DFT results

r2SCAN shifted to the HSE06 gap predicts that CeYCu2O2Te2 (space group P4mm) has a refractive index perpendicular to the c axis at 589 nm of 2.79 and a refractive index along the c axis at 589 nm of 2.72.
r2SCAN meta-GGA gives a neutral tantalum vacancy in alumotantite (aluminum orthotantalate) (Ta-rich growth conditions) an E$_{form}$ of 16.75 eV.
r2SCAN meta-GGA predicts that the (10-10) surface of W2N (space group P63/mmc) (ending in W2N over W2N) has a displacement of surface tungsten atoms away from the middle of the slab of -0.15 angstrom and a displacement of surface nitrogen atoms away from the middle of the slab of -0.13 angstrom.
r2SCAN+rVV10 gives Ra5Se4S (space group Immm) an E$_{hull}$ of 4 meV per atom, a cohesive energy of the solid of 4.48 eV atom⁻¹, a crystal density of 6.35 g/cm^3 and a formation energy with SOC of -2.255 eV atom⁻¹.